First-principles data

1. Y6AsN2S2 [C2/m]: r2SCAN NN Y–N separation 2.48 Å, NN Y–S separation 2.69 Å, NN Y–As separation 2.73 Å
2. Li2CN2 [I4/mmm], Li vacancy: r²SCAN with HSE06 band edges (remark: further charges may be stable) zero-phonon line (ZPL) for electron capture at q = 0 3.47 eV, lattice relaxation energy for electron capture by the 0 charge state 0.85 eV, mean phonon energy ħω for electron capture at q = 0 79 meV, Huang–Rhys factor (lower bound) for electron capture in the 0 charge state 10.9, classical activation energy for non-radiative electron capture by a centre of charge 0 2.01 eV, emission maximum assuming radiative electron capture by a center of charge 0 2.62 eV
3. NiO2 [R-3m], holes: r²SCAN+U + spin-orbit coupling (remark: The undoped crystal's own electrons and holes change the coefficient by 10 μV/K or more up to 10¹⁸ per cm³ at 900 K, and the second set's often at heavier doping and lower temperature too. Those values hang on the gap, and on giving electrons and holes the same relaxation time. HSE06 gives these bands a gap of 2.56 eV) peak relaxation-time-normalized power factor at room temperature 31 ×10¹⁰ W/(m K² s), peak relaxation-time-normalized power factor at 600 K 51 ×10¹⁰ W/(m K² s), peak relaxation-time-normalized power factor at 900 K 63 ×10¹⁰ W/(m K² s)
4. Cu2HgSiTe3Se [Cm], vacancy on the Cu sublattice (VCu), at the chemical potential limit most favorable to the defect: r²SCAN+rVV10 with HSE06 band edges formation energy for EF in the middle of the band gap 0.08 eV